Simulation summary

hexagonal CdS in #186 was studied in an optimally tuned hybrid (PBE-based), where its tuned fraction of short-range exact exchange equals 32.5 % and its Wannier spread Ω of the orbital used for tuning equals 2.76 Å².
Within an optimally tuned hybrid (PBE-based), monoclinic RuAsTe in #14 is found to have a tuned fraction of short-range exact exchange of 4.1 % and a Wannier spread Ω of the orbital used for tuning of 2.52 Å².
Within an optimally tuned hybrid (PBE-based), monoclinic Cd2Ge2As3P in #5 is found to have a tuned fraction of short-range exact exchange of 23.0 % and a Wannier spread Ω of the orbital used for tuning of 3.98 Å².
Within an optimally tuned hybrid (PBE-based), Ca3UO6 in R-3 is found to have a tuned fraction of short-range exact exchange of 23.8 % and a Wannier spread Ω of the orbital used for tuning of 1.14 Å².
Within an optimally tuned hybrid (PBE-based), tetragonal Cd4TeSeS2 in #121 is found to have a tuned fraction of short-range exact exchange of 35.4 % and a Wannier spread Ω of the orbital used for tuning of 3.45 Å².
Within an optimally tuned hybrid (PBE-based), tetragonal ReNb7B8O32 in #121 is found to have a tuned fraction of short-range exact exchange of 15.2 % and a Wannier spread Ω of the orbital used for tuning of 4.95 Å².
Within an optimally tuned hybrid (PBE-based), tetragonal Ga2TeSe2 in #109 is found to have a tuned fraction of short-range exact exchange of 34.4 % and a Wannier spread Ω of the orbital used for tuning of 3.00 Å².